First-principles data

As measured, MgTe (wurtzite (B4), P63mc) has a formation enthalpy of -208 kJ/mol (298 K). With PBE, we obtain for NiAs-type magnesium telluride (space group P6_3/mmc) an E_f of -0.83 eV per atom. With r²SCAN+rVV10, we obtain for Tm2Zr2O5Te2 (space group I4/mmm) a D_calc of 6.67 g/cc and an energy relative to the most stable decomposition products of 119 meV per atom. Calculations on MnFeCoNi (space group F-43m) with r2SCAN yield an energy advantage of parallel spin alignment over the best alternative arrangement of 196 meV per magnetic atom. With r2SCAN, we obtain for CsCuO2 (space group Cmcm) a D_calc of 4.33 g/cc, an energy relative to the most stable decomposition products of -80 meV per atom and a cohesive energy (E_coh) of 3.71 eV per atom. With PBE, we obtain for MoAg (space group Pmma) a lowest zone-centre optic mode frequency (negative when imaginary) of -110.9 cm^-1. Calculations on As replacing S in Sr3Sc2Cu2O5S2 (space group I4/mmm) (1 of 4 replaced) with PBEsol yield a ΔE_sub of 1.62 eV. With r2SCAN, we obtain for pyrochlore cadmium pyrotantalate a D_calc of 8.27 g/cc and a cohesive energy (E_coh) of 5.95 eV per atom. With PBEsol, we obtain for AgCuAl (space group F-43m) (remark: doubtful) an electron-phonon coupling strength λ of 0.478.